Computed values

When a substitutional cobalt impurity at the indium site in bixbyite diindium trioxide [Ia-3, #206] (8a site (0, 0, 0), most favorable growth conditions for the defect) is calculated with r²SCAN with HSE06 band edges (remark: further charges may be stable), the formation energy (E_F = E_g/2) is 0.78 eV.
When the nitrogen vacancy in LaCN2F [Cmcm, #63] (in equilibrium with the competing phases the host would decompose into) is calculated with r²SCAN with HSE06 band edges, the formation energy (E_F = E_g/2) is 0.75 eV.
We ran r²SCAN+rVV10 with HSE06 band edges on O on Te's site in Ga2Te5 [I4/m] (site 8h at 0.19 0.33 0, in the growth that favours it most) and found that its formation energy (E_F = E_g/2) is 1.67 eV.
When a substitutional fluorine impurity at the sulfur site in PdGeSeS2 [C2/m, #12] (Wyckoff position 4i (0.13, 0, 0.96), at the chemical potential limit that most favours the defect) is calculated with r²SCAN+rVV10 with HSE06 band edges, the formation energy (E_F = E_g/2) is 1.36 eV.